AlP3Si in Pnma, orthorhombic / r2SCAN meta-GGA / second-order elastic constant C11 205 GPa / second-order elastic constant C12 40.2 GPa / second-order elastic constant C13 53.2 GPa / second-order elastic constant C22 211 GPa / second-order elastic constant C23 40.1 GPa / second-order elastic constant C33 150 GPa
Be3Cd4O12Si3Te in P-43n, cubic / r2SCAN meta-GGA / second-order elastic constant C11 168 GPa / second-order elastic constant C12 98.0 GPa / second-order elastic constant C44 51.0 GPa
BaO6Rh2 in P-31m, trigonal / r2SCAN meta-GGA / second-order elastic constant C11 202 GPa / second-order elastic constant C12 121 GPa / second-order elastic constant C13 50.7 GPa / second-order elastic constant C33 95.7 GPa / second-order elastic constant C44 29.6 GPa / second-order elastic constant C15 14.2 GPa
AsHHgO5Zn in Pnma, orthorhombic / r2SCAN meta-GGA / second-order elastic constant C44 37.2 GPa / second-order elastic constant C55 27.3 GPa / second-order elastic constant C66 32.3 GPa
AgCu2Zn8 in C2/m, monoclinic / r2SCAN meta-GGA / second-order elastic constant C44 65.3 GPa / second-order elastic constant C55 28.8 GPa / second-order elastic constant C66 61.1 GPa / second-order elastic constant C15 -18.6 GPa / second-order elastic constant C25 11.3 GPa / second-order elastic constant C35 14.6 GPa
Si2SnY5 in I4/mcm, tetragonal / r2SCAN meta-GGA / second-order elastic constant C11 125 GPa / second-order elastic constant C12 19.3 GPa / second-order elastic constant C13 49.5 GPa / second-order elastic constant C33 100 GPa / second-order elastic constant C44 50.1 GPa / second-order elastic constant C66 39.1 GPa
PtSe4 in P21/c / r²SCAN+rVV10 / second-order elastic constant C46 -2.4 GPa
CaMg2Cu in Cmcm / r2SCAN meta-GGA / second-order elastic constant C11 55.7 GPa / second-order elastic constant C12 31.9 GPa / second-order elastic constant C13 37.5 GPa / second-order elastic constant C22 56.4 GPa / second-order elastic constant C23 24.5 GPa / second-order elastic constant C33 67.5 GPa
AlLaO3 in P-1, triclinic / r2SCAN meta-GGA / second-order elastic constant C24 16.0 GPa / second-order elastic constant C25 8.3 GPa / second-order elastic constant C26 -7.8 GPa / second-order elastic constant C34 4.6 GPa / second-order elastic constant C35 19.2 GPa / second-order elastic constant C36 6.2 GPa
CdSe3Zn2 in Cc, monoclinic / r²SCAN+rVV10 and r²SCAN / second-order elastic constant C44 20.6 GPa / second-order elastic constant C55 19.9 GPa / second-order elastic constant C66 26.7 GPa / second-order elastic constant C15 9.5 GPa / second-order elastic constant C25 -8.7 GPa / second-order elastic constant C35 0.2 GPa
arsenopyrite-type P2Rh in P21/c, monoclinic / r2SCAN meta-GGA / second-order elastic constant C46 -27.1 GPa
Mn2NP2Sr2 in C2/m, monoclinic / r2SCAN meta-GGA / second-order elastic constant C44 42.1 GPa / second-order elastic constant C55 47.5 GPa / second-order elastic constant C66 44.7 GPa / second-order elastic constant C15 -3.3 GPa / second-order elastic constant C25 13.9 GPa / second-order elastic constant C35 -8.3 GPa
AgIrSr6 in P-31c, trigonal / r2SCAN meta-GGA / second-order elastic constant C11 28.0 GPa / second-order elastic constant C12 10.9 GPa / second-order elastic constant C13 10.6 GPa / second-order elastic constant C33 33.1 GPa / second-order elastic constant C44 8.2 GPa / second-order elastic constant C15 -2.1 GPa
C4H10Cu2I2N2 in C2/c, monoclinic / r²SCAN+rVV10 / second-order elastic constant C44 9.3 GPa / second-order elastic constant C55 11.0 GPa / second-order elastic constant C66 13.5 GPa / second-order elastic constant C15 -3.9 GPa / second-order elastic constant C25 -7.6 GPa / second-order elastic constant C35 -5.3 GPa
Nb2CuSi2 in C2/m / r2SCAN meta-GGA / second-order elastic constant C46 -0.4 GPa
S8V5 in P-1, triclinic / r2SCAN meta-GGA / second-order elastic constant C45 -4.5 GPa / second-order elastic constant C46 3.1 GPa / second-order elastic constant C56 4.5 GPa
CmPt2 in Fd-3m, cubic / r2SCAN meta-GGA / second-order elastic constant C11 249 GPa / second-order elastic constant C12 134 GPa / second-order elastic constant C44 90.4 GPa
ordered In0.75Al0.25Sb in P-43m, cubic / r²SCAN+rVV10 and r²SCAN / second-order elastic constant C11 70.5 GPa / second-order elastic constant C12 37.9 GPa / second-order elastic constant C44 32.0 GPa
Ba2MoO5 in Pna21, orthorhombic / r2SCAN meta-GGA / second-order elastic constant C11 96.1 GPa / second-order elastic constant C12 60.2 GPa / second-order elastic constant C13 20.0 GPa / second-order elastic constant C22 157 GPa / second-order elastic constant C23 62.0 GPa / second-order elastic constant C33 118 GPa
AgAuLa6 in I4/mmm, tetragonal / r2SCAN meta-GGA / second-order elastic constant C11 59.2 GPa / second-order elastic constant C12 28.8 GPa / second-order elastic constant C13 28.9 GPa / second-order elastic constant C33 52.5 GPa / second-order elastic constant C44 26.6 GPa / second-order elastic constant C66 24.1 GPa
LaPtGeSi in Cmcm / r2SCAN meta-GGA / second-order elastic constant C44 61.0 GPa / second-order elastic constant C55 50.6 GPa / second-order elastic constant C66 62.3 GPa
Ba2ScCl7 in P21 / r²SCAN+rVV10 / second-order elastic constant C46 1.2 GPa
TbAs in Fm-3m / r2SCAN meta-GGA / second-order elastic constant C11 197 GPa / second-order elastic constant C12 25.4 GPa / second-order elastic constant C44 44.7 GPa
Tl2Ni(H2P2O7)2·2H2O in P-1, triclinic / r²SCAN+U+rVV10 / second-order elastic constant C24 1.3 GPa / second-order elastic constant C25 6.5 GPa / second-order elastic constant C26 -6.3 GPa / second-order elastic constant C34 3.8 GPa / second-order elastic constant C35 5.8 GPa / second-order elastic constant C36 0.2 GPa